1. Pd6Pt2Zr in P42/mnm: r²SCAN energy above hull 0.0 meV/atom, cohesive energy 5.11 eV/atom, states at Fermi level 0.97 per eV per atom, unenhanced Sommerfeld coefficient 20.70 mJ/(mol K²), density 13.33 g/cm³, formation energy with spin-orbit coupling -0.473 eV/atom
2. LaNiCuGa2 in P4/nmm: r²SCAN energy above hull 25 meV/atom, cohesive energy 4.15 eV/atom, states at Fermi level 0.76 per eV per atom, unenhanced Sommerfeld coefficient 8.95 mJ/(mol K²), density 7.44 g/cm³
3. Ag3Ca2Y in P4/mmm: r²SCAN energy above hull 21 meV/atom, cohesive energy 3.11 eV/atom, states at Fermi level 0.70 per eV per atom, unenhanced Sommerfeld coefficient 9.90 mJ/(mol K²), density 5.53 g/cm³
4. Rh5Ru4V4 in I4/m: r²SCAN energy above hull 87 meV/atom, cohesive energy 5.74 eV/atom, states at Fermi level 0.81 per eV per atom, unenhanced Sommerfeld coefficient 24.7 mJ/(mol K²), density 10.63 g/cm³
5. CaPd2Si3 in C2/m: r²SCAN energy above hull 117 meV/atom, cohesive energy 4.61 eV/atom, states at Fermi level 0.30 per eV per atom, unenhanced Sommerfeld coefficient 4.26 mJ/(mol K²), density 5.55 g/cm³
6. GaNi2RhSc4 in R-3m: r²SCAN energy above hull 31 meV/atom, cohesive energy 4.87 eV/atom, states at Fermi level 0.40 per eV per atom, unenhanced Sommerfeld coefficient 7.52 mJ/(mol K²), density 5.84 g/cm³
7. Y6Cu5Au in Cmmm: r²SCAN energy above hull 23 meV/atom, cohesive energy 4.31 eV/atom, states at Fermi level 0.53 per eV per atom, unenhanced Sommerfeld coefficient 15.1 mJ/(mol K²), density 6.84 g/cm³, formation energy with spin-orbit coupling -0.346 eV/atom
8. La4Pd12Pt in Im-3m: r²SCAN energy above hull 1 meV/atom, cohesive energy 4.95 eV/atom, states at Fermi level 0.19 per eV per atom, unenhanced Sommerfeld coefficient 7.8 mJ/(mol K²), density 10.45 g/cm³, formation energy with spin-orbit coupling -0.796 eV/atom